DFT results

Fe2 Li4 O7 Si1 (P$\bar{1}$) was studied in r²SCAN+U shifted to the HSE06 gap, where its n at 589 nm along the indicatrix axis 33° from the crystallographic c axis equals 1.96, its refractive index n at 51° from [010] (λ = 589 nm) equals 2.02 and its refractive index n at 39° from [010] (λ = 589 nm) equals 2.10.